| crystal | functional | remark | hole barrier from the lower sheet into the upper [eV] |
|---|---|---|---|
| GeSe on WS2 | r2SCAN+rVV10 with HSE06 band edges | this method failed a lab check: barrier for holes | -0.826 |
| monolayer MgAl2S4 stacked on monolayer MoSe2 | r2SCAN+rVV10 with HSE06 band edges | this method failed a lab check: barrier for holes | 0.333 |
| monolayer MoSeTe stacked on monolayer WTe2 | r2SCAN+rVV10 with HSE06 band edges | this method failed a lab check: barrier for holes | 0.286 |
| monolayer MoS2 stacked on monolayer W0.25Mo0.75Te2 | r2SCAN+rVV10 with HSE06 band edges | this method failed a lab check: barrier for holes | 1.18 |
| WSeTe on WS2 | r2SCAN+rVV10 with HSE06 band edges | this method failed a lab check: barrier for holes | -1.14 |
| MoTe2 on Sb2Te3 | r2SCAN+rVV10 with HSE06 band edges | this method failed a lab check: barrier for holes | -0.076 |
| Mo0.25W0.75Te2 on MoSeS | r2SCAN+rVV10 with HSE06 band edges | this method failed a lab check: barrier for holes | -1.371 |
| monolayer MoSeS stacked on monolayer W0.25Mo0.75S2 | r2SCAN+rVV10 with HSE06 band edges | this method failed a lab check: barrier for holes | 0.131 |
| monolayer WSi2N4 stacked on monolayer SnS | r2SCAN+rVV10 with HSE06 band edges | this method failed a lab check: barrier for holes | 0.699 |
| SnS on MoSeS | r2SCAN+rVV10 with HSE06 band edges | this method failed a lab check: barrier for holes | -1.015 |
| monolayer HgI2 stacked on monolayer PdSe2 | r2SCAN+rVV10 with HSE06 band edges | this method failed a lab check: barrier for holes | 0.499 |
| monolayer WSeS stacked on monolayer W0.5Mo0.5Se2 | r2SCAN+rVV10 with HSE06 band edges | this method failed a lab check: barrier for holes | 0.451 |